Ca₂Ni₄SnAs₃ in P4̄m2
functional: r2SCAN meta-GGA
shortest Ni–As distance: 2.33 Å
shortest Ni–Sn distance: 2.49 Å
shortest Ca–Ni distance: 3.11 Å